First-principles data

AgPd₅Se₈ (F4̄3m, no. 216) by r2SCAN -> conventional cell volume (Z = 4) 1207 Å³
Sr₅Au₄Ge (P4/mmm, no. 123) by MACE-MPA-0 (machine-learned potential) -> conventional cell volume (Z = 1) 287.3 Å³
La₃₂RuSb₂₃ (I4̄, no. 82) by PBEsol -> conventional cell volume 3487 Å³, number of formula units Z 2, volume per atom 31.13 Å³
SnSi4C2Ge3 (Cm) by PET-OMat-S (machine-learned potential) -> conventional cell volume (20 atoms) 346.7 Å³
PbMg₂SeTe₂ (P3m1, no. 156) by PBEsol -> conventional cell volume 205.1 Å³, number of atoms in the cell 6, volume per atom 34.18 Å³
Y4Au5Zn3 (Pm) by r2SCAN -> conventional cell volume (12 atoms) 247.2 Å³, volume per atom 20.60 Å³
Al₄SnSiSe₂ (I4̄, no. 82) by PBEsol -> conventional cell volume 399.1 Å³, number of formula units Z 2
TiC (P63/mmc) by PET-OMat-S (machine-learned potential) -> conventional cell volume (4 atoms) 48.68 Å³, volume per atom 12.17 Å³
LiSnN (R-3m) by r2SCAN -> conventional cell volume (hexagonal axes, Z = 6) 268.4 Å³
Mg₃SnO₄ (Cm, no. 8) by LDA -> conventional cell volume (Z = 4) 420.2 Å³
ordered InP₀.₅Sb₀.₅ (P4/mmm, no. 123) by LDA -> conventional cell volume 94.78 Å³, number of atoms in the cell 4, volume per atom 23.69 Å³
Al5PN2Sb2 (Imm2) by LDA -> conventional cell volume (20 atoms) 353.0 Å³
YIrAl₄Si₂ (P4/mmm, no. 123) by PBEsol -> conventional cell volume (8 atoms) 139.9 Å³
ordered Co₂HfSi₀.₅Ge₁.₅ (Amm2, no. 38) by r2SCAN -> conventional cell volume (20 atoms) 277.7 Å³
Cs₃Pd₃In₅ (P6̄m2, no. 187) by r2SCAN+rVV10 -> conventional cell volume 461.6 Å³, number of formula units Z 1, volume per atom 41.96 Å³
VTiSiC3 (P3m1) by PBEsol -> conventional cell volume (Z = 1) 68.52 Å³